At the r²SCAN level, Fe$_{2}$CeSiC in #63 shows a conventional cell volume (Z = 4) of 284.6 Å³.
At the r²SCAN level, Mg4PdAg3 in P4/mmm shows a volume of the conventional unit cell of 139.6 Å³, a number of formula units Z of 1 and a volume per atom of 17.45 Å³.
At the r²SCAN level, TlNb6Te8 in P-3 shows a volume of the unit cell (Z = 1) of 374.1 Å³ and a volume per atom of 24.94 Å³.
According to r2SCAN+rVV10, the cesium potassium molybdenum fluoride Cs$_{2}$KMoF$_{6}$ in #225 has a volume of the conventional unit cell of 760.3 Å³ and a number of formula units Z of 4.
At the HSE level, PbSnMg$_{2}$PAs$_{3}$ in #1 shows a conventional cell volume of 221.3 Å³, a number of formula units Z of 1 and a volume per atom of 27.66 Å³.
According to r²SCAN, antiperovskite InMn$_{3}$N in #221 has a cell volume V (Z = 1) of 68.65 Å³ and a volume per atom of 13.73 Å³.
According to HSEsol, the indium tin chloride InSn$_{2}$Cl$_{5}$ in #14 has a conventional cell volume of 883.8 Å³, a number of formula units Z of 4 and a volume per atom of 27.62 Å³.
According to GGA-PBEsol, HfZrGe2 in R-3m has a cell volume V (hexagonal axes, 12 atoms) of 235.0 Å³ and a volume per atom of 19.58 Å³.